DFT results

Q: What does r2SCAN+rVV10 give for C12H8Cl5NO (P-1, No. 2)?
A: The formation energy is -0.2 eV/atom.

Q: What does GGA-PBEsol give for Ca3Fe2Si3O12 (Ia-3d, No. 230)?
A: The formation energy is -2.6 eV/atom.
In experiments on it, the formation enthalpy is -2.9857 eV/atom (andradite, 298 K).

Q: What does DFT-LDA give for AuS2I (C222_1, No. 20)?
A: The formation energy is -0.2 eV/atom.

Q: What does HSE06 hybrid DFT give for AgFe2IO6 (R3)?
A: The formation energy is -0.9 eV/atom.

Q: What does r2SCAN+U give for KCrH2F6 (C2/c, No. 15)?
A: The formation energy is -2.5 eV/atom.

Task: estimate the HSE06 hybrid DFT result for Cd2HgZnS4 (Cm, No. 8).
Answer: formation energy -0.6 eV/atom

Task: estimate the r2SCAN meta-GGA result for CaPbGa2O5 (Cm).
Answer: formation energy -2.1 eV/atom

Task: estimate the HSE06 hybrid DFT result for In2NSb (Pmc2_1, No. 26) (remark: doubtful: it includes the strain energy of another functional's geometry).
Answer: formation energy 0.2 eV/atom